Simulation summary

- Ra2AmB6O12 (R-3): r2SCAN Fermi-level DOS projected onto Ra 6d orbitals (per eV per Ra atom) 0.003, Fermi-level DOS projected onto Am 6d orbitals (per eV per Am atom) 0.00, Fermi-level DOS projected onto Am 5f orbitals (per eV per Am atom) 0.89, Fermi-level DOS projected onto B 2p orbitals (per eV per B atom) 0.003, Fermi-level DOS projected onto O 2p orbitals (per eV per O atom) 0.002
- ZnSnAsP (R3m): HSE06 + SOC undoped electrical conductivity over relaxation time at room temperature 1.4e-05 ×10¹⁸ per Ω m s, undoped electrical conductivity over relaxation time at 600 K 0.011 ×10¹⁸ per Ω m s, undoped electrical conductivity over relaxation time at 900 K 0.15 ×10¹⁸ per Ω m s
- CaEu2I6 (P-31m): r2SCAN+rVV10 size of the Eu NMR quadrupolar coupling CQ 4.61 MHz, Eu NQR frequency ν_NQR (highest line) 1.38 MHz, Vzz(I) 15.2 ×10²¹ V/m², I quadrupolar asymmetry parameter ηQ 0.98, size of the I NMR quadrupolar coupling CQ 253 MHz, I NQR frequency ν_NQR (highest line) 67.3 MHz
- alpha-quartz GeO2 (P3121), +1.6% uniaxial strain along [1-100]: PBEsol E(ε) − E(0) 0.479 meV/atom, σ (uniaxial, tension positive) 0.702 GPa
- TaVGe2Si2 (C2/m): AM05 calculated E_gap 0.00 eV
- GdTaO4 (P2/c): r2SCAN density ρ 8.81 g/cm3, energy relative to the most stable decomposition products -62 meV/atom, crystal binding energy relative to isolated atoms 7.38 eV/atom
- La2Sc2Bi2P (I4/mmm): r2SCAN+rVV10 shear modulus G 34.8 GPa, modulus of elasticity 88.4 GPa, Poisson's ratio σ 0.27, density ρ 6.81 g/cm3, bulk modulus 64.3 GPa, elastic anisotropy index Aᵁ 1.8
- MgAlB14 (Imma), at 600 K: r2SCAN (remark: metallic, and in good metals electrons carry most of the heat; the lattice part leaves out scattering by electrons, so may be too high) phonon thermal conductivity in the a direction inside one 100 nm grain 6.6 W m-1 K-1, phonon thermal conductivity in the b direction inside one 100 nm grain 4.2 W m-1 K-1, grain-interior phonon thermal conductivity parallel to c at 100 nm grain size 5.4 W m-1 K-1